First-principles data

N2 Nb1 Ta3 Zr2 in #99, +1.6% isotropic strain within the (001) plane
functional: PET-OMat-S (machine-learned potential)
volume: 15.8 Å³ per atom

CsTaB2O6 in Pmn21, Ce on Ta's site, in the growth that favours it most
functional: r2SCAN with HSE06 band edges
formation energy with Fermi level at valence band top (charge +1): 1.32 eV
formation energy with Fermi level at valence band top (charge 0): 2.58 eV
formation energy with Fermi level at valence band top (charge -1): 3.88 eV
formation energy with Fermi level at valence band top (charge -2): 8.23 eV

Al15 Er4 Y1 in #166
functional: DFT-r2SCAN
vibrational free energy (50 K): 39 meV/atom
vibrational free energy (100 K): 37 meV/atom
vibrational free energy (200 K): 23 meV/atom
vibrational free energy (298 K): 0.0 meV/atom
vibrational free energy (600 K): -114 meV/atom
vibrational free energy (1000 K): -325 meV/atom

Co2 Mg2 Si3 in #12
functional: BLYP
remark: doubtful: it includes the strain energy of another functional's geometry
formation energy: -0.23 eV per atom

La2Zn3Ge6 in Cmcm
functional: DFT-r2SCAN
elastic constant (C11): 146 GPa
elastic constant (C12): 47.2 GPa
elastic constant (C13): 38.7 GPa
elastic constant (C22): 140 GPa
elastic constant (C23): 49.0 GPa
elastic constant (C33): 146 GPa

Ba6As2PCl3 in C2/m
functional: r2SCAN+rVV10
field gradient Vzz (As): 3.55 ×10²¹ V/m²
field gradient's asymmetry (As): 0.01
quadrupole coupling size (As): 26.7 MHz
highest NQR line (As): 13.4 MHz
field gradient Vzz (P): 1.39 ×10²¹ V/m²
field gradient's asymmetry (P): 0.02

At3 Lu1 in #63
functional: r2SCAN+D3(BJ)
volume: 42.2 Å³ per atom

Au2 C1 O1 Sc6 in #225
functional: DFT-r2SCAN
states at the Fermi level: 1.14 per eV per atom

K2SrSnSe4 in I-42m
functional: r2SCAN+rVV10 shifted to the HSE06 gap
onset of direct absorption at 1 per μm: 2.89 eV
calculated onset above band gap: 0.13 eV
onset of direct absorption at 10 per μm: 3.22 eV
direct absorption at 589 nm: 0.00 per μm
efficiency of an ideal solar cell 0.5 μm thick by direct absorption: 5.6 %

Ba1 Cl1 N3 in #11
functional: DFT-r2SCAN
rms displacement at 298 K (Cl, a): 0.111 Å
rms displacement at 298 K (Cl, b): 0.127 Å
rms displacement at 298 K (Cl, c): 0.122 Å

(011) Ba3 In4 Pt4 surface in #71, Ba-terminated, with In and Pt beneath
functional: DFT-r2SCAN
outer atoms move out from slab middle (Ba): 0.05 Å

Ca1 Ge4 Pd4 Sc2 in #71
functional: DFT-r2SCAN
interband ε2 (0.5 eV): 30
interband ε2 (0.75 eV): 21
interband ε2 (1 eV): 15
interband ε2 (1.25 eV): 20
interband ε2 (1.5 eV): 22
interband ε2 (2 eV): 18

MgCd3S2Se2 in R-3m
functional: PET-OMAD-S (machine-learned potential)
bulk modulus: 73 GPa

La4 Pt2 Rh1 in #12
functional: DFT-r2SCAN
elastic constant (C46): -3.0 GPa

Ca3 Si4 in #176
functional: DFT-r2SCAN
gap slope with pressure: -3.4 meV/GPa
calculated gap slope with log volume: 0.21 eV
calculated least direct gap slope with log volume: 0.10 eV
hydrostatic bulk modulus: 60.9 GPa

Fe3 Pt2 in #123
functional: DFT-r2SCAN
states at Fermi level with spin-orbit coupling: 0.63 per eV per atom
cohesive energy with spin-orbit coupling: 5.08 eV/atom

C12H17ClO3 in #2
functional: r2SCAN+rVV10
electron mass (at 3° from [011]): 8.9 m_e
electron mass (at 21° from [110]): 27 m_e

Be1 Ge2 Ti3 Zr3 in #189
functional: DFT-PBEsol
bulk modulus: 130 GPa

SrZnF4 in I41/a, (001) surface
functional: DFT-r2SCAN
surface ionization energy: 8.30 eV

Ba2ZnGa7 in P-4m2
functional: DFT-r2SCAN
field gradient Vzz (Ba): 4.16 ×10²¹ V/m²
field gradient's asymmetry (Ba): 0.59
quadrupole coupling size (Ba): 23.7 MHz
highest NQR line (Ba): 12.5 MHz
field gradient Vzz (Zn): -3.99 ×10²¹ V/m²
field gradient's asymmetry (Zn): 0.00

F6 Ga1 Mn1 Rb1 in #149
functional: r2SCAN+U
quadrupole coupling size (Mn): 21.3 MHz
highest NQR line (Mn): 6.38 MHz
field gradient Vzz (Ga): 0.45 ×10²¹ V/m²
field gradient's asymmetry (Ga): 0.00
quadrupole coupling size (Ga): 1.85 MHz
highest NQR line (Ga): 0.923 MHz

Zr3Os4Al in R-3m, (01-18) surface
functional: DFT-r2SCAN
work function: 4.46 eV

Al6 La1 Ni1 in #123
functional: DFT-r2SCAN
density: 4.02 g/cm³
energy above competing phases: -12 meV/atom
cohesive energy: 4.23 eV/atom
states at Fermi level: 0.22 per eV per atom

(011) Ga1 Ni2 Tm6 surface in #71, terminated by half a layer of Ga, with Tm beneath
functional: DFT-r2SCAN
outer atoms move out from slab middle (Ga): -0.52 Å

CaYB2S6 in R-3
functional: DFT-r2SCAN
density of states within about 0.2 eV of the Fermi level: 0.704 states/eV per atom

Bi1 Cl6 In1 Na2 in #146
functional: DFT-PBEsol
lowest optical phonon at the zone centre (negative if imaginary): 47.12 cm⁻¹
mean electronic relative permittivity: 3.772
long-wavelength refractive index (mean over directions): 1.942
birefringence (extraordinary less ordinary index): 0.014

C4 Nb2 Ti1 W1 in #160
functional: DFT-PBEsol
density of states within about 0.2 eV of the Fermi level: 0.349 states/eV per atom
shear modulus (Hill average): 214.3 GPa
Young's modulus (Hill average): 526.5 GPa
elastic constant C11: 599.5 GPa
elastic constant C12: 166.2 GPa
elastic constant C13: 205.1 GPa

(111) Ca5 O6 Sr1 surface in #12, Ca2O2-terminated, with Ca2O2 beneath, from the bulk band edges
functional: DFT-r2SCAN
surface ionization energy: 4.50 eV

C19H15N2P in #2
functional: r2SCAN+rVV10
electron density of states mass: 4.1 m_e
effective density of conduction states at 300 K: 2.1e+20 per cm³
distance to the next conduction band: 0.14 eV
hole mass: 11 m_e
hole density of states mass: 9.9 m_e
effective density of valence states at 300 K: 7.8e+20 per cm³

O8 Sr2 Zr3 in #12, Cl substitutional on O (Cl_O), 4i position, fractional coordinates 0.4, 0, 0.55
functional: r2SCAN with HSE06 band edges
remark: further charges may be stable
unpaired electrons (charge +1): 0.00
unpaired electrons (charge 0): 1

hexagonal tantalum diboride, uniaxial strain ε = -1% along [0001]
functional: DFT-r2SCAN
mean transverse strain: 0.282 %

Am1 Ba1 Cu1 Se3 in #63
functional: r2SCAN+rVV10
states at the Fermi level per eV per atom of its element (Ba 5d): 0.060
states at the Fermi level per eV per atom of its element (Cu 3d): 0.12
states at the Fermi level per eV per atom of its element (Am 6d): 0.068
states at the Fermi level per eV per atom of its element (Am 5f): 1.84
states at the Fermi level per eV per atom of its element (Se 4p): 0.20